compound, symmetry, method, remark, result
Hf3GeSn2, P3m1, LDA, -, unit cell volume 140.2 Å³; number of formula units Z 1; volume per atom 23.36 Å³
Ba3CaTe2Se2, Cmmm, HSE06, -, unit cell volume (16 atoms) 603.2 Å³
MgAlCrO4 spinel, Imma, r²SCAN+U, -, unit cell volume (Z = 4) 277.5 Å³; volume per atom 9.910 Å³
Ge7Si6C3, R3m, MACE-MPA-0 (machine-learned potential), -, "unit cell volume (hexagonal axes, Z = 3) 858.2 Å³; volume per atom 17.88 Å³"
tetragonal Tl2ZnTe2, P42/mcm, r²SCAN+rVV10, -, unit cell volume (10 atoms) 329.2 Å³
Li4Gd7Zn4Si10, Cmmm, PBE+U, -, unit cell volume 937.5 Å³; number of atoms in the cell 50
rhombohedral LuSF, R-3m, r2SCAN, -, "unit cell volume (hexagonal axes, 18 atoms) 329.3 Å³; volume per atom 18.30 Å³"
Na4Ni3ZnF12, Im-3m, PBE+U, -, unit cell volume 512.8 Å³; number of atoms in the cell 40; volume per atom 12.82 Å³
orthorhombic GaB2N2As, Fmm2, rev-vdW-DF2, -, unit cell volume (24 atoms) 297.4 Å³
monoclinic Fr2Cs3RbH6, Cm, r²SCAN+D3(BJ)-ATM+SOC, -, unit cell volume (24 atoms) 751.5 Å³
cubic TlLaSe2, Fd-3m, r²SCAN+rVV10, -, unit cell volume 2017 Å³; number of atoms in the cell 64
tetragonal Ba4BiAsSb2O12, I4/mmm, PET-MAD-S 1.6 (machine-learned potential), -, unit cell volume 595.0 Å³; number of formula units Z 2
cubic Ba6MgPbO2, Fm-3m, mBEEF, -, unit cell volume (40 atoms) 1373 Å³; volume per atom 34.33 Å³
hexagonal VZrS2Te2, P-6m2, LDA, doubtful, unit cell volume 122.4 Å³; number of formula units Z 1
tetragonal tantalum tetrafluoride, I4/mmm, r²SCAN+D3(BJ), -, unit cell volume (10 atoms) 130.3 Å³
monoclinic Au(O2)Cl, C2/c, r²SCAN+rVV10, -, unit cell volume (Z = 4) 297.0 Å³; volume per atom 18.56 Å³
orthorhombic Eu3Sb4S9, Pnma, r2SCAN, -, unit cell volume 1576 Å³; number of atoms in the cell 64
trigonal SrPt2CuSi2, P-3m1, r2SCAN, -, unit cell volume (6 atoms) 108.9 Å³
orthorhombic Sr2ZnNi3Si4N2, C222, PET-OMat-S (machine-learned potential), -, unit cell volume (24 atoms) 366.5 Å³; volume per atom 15.27 Å³
trigonal Cd6SeSTe4, P3, r2SCAN, -, unit cell volume (12 atoms) 388.5 Å³
WVSi3C5, P3m1, PET-OMat-S (machine-learned potential), -, unit cell volume (10 atoms) 112.1 Å³; volume per atom 11.21 Å³
rhombohedral Mg4ZnSe5, R3m, r2SCAN, -, unit cell volume (hexagonal axes) 766.5 Å³; number of formula units Z 3; volume per atom 25.55 Å³
monoclinic InGa2AlN2As2, Pm, LDA, -, unit cell volume 135.3 Å³; number of atoms in the cell 8
orthorhombic ScInSb2Te6, Imm2, SG4, -, unit cell volume 595.0 Å³; number of atoms in the cell 20; volume per atom 29.75 Å³
hexagonal BaCrSe3, P63/mmc, r2SCAN, -, unit cell volume 252.6 Å³; number of atoms in the cell 10
tetragonal Be2TeSe, I-42d, r²SCAN+rVV10, -, unit cell volume 313.8 Å³; number of formula units Z 4
cubic YV4Cu3O12, Im-3, PBEsol, doubtful, unit cell volume 379.6 Å³; number of formula units Z 2
tetragonal AlNb4Mo5, P4/mmm, r2SCAN, -, unit cell volume 164.7 Å³; number of atoms in the cell 10
LiCuTe, P4/nmm, r2SCAN, -, unit cell volume 114.8 Å³; number of atoms in the cell 6
trigonal Mg2Cd2Se3Te, P3m1, PBE, -, unit cell volume 240.5 Å³; number of formula units Z 1
monoclinic CH2P2Cl4, C2, r²SCAN+D4, -, unit cell volume 420.8 Å³; number of formula units Z 2; volume per atom 23.38 Å³
tetragonal La4YSe5, I4/mmm, PBEsol, -, unit cell volume 529.3 Å³; number of atoms in the cell 20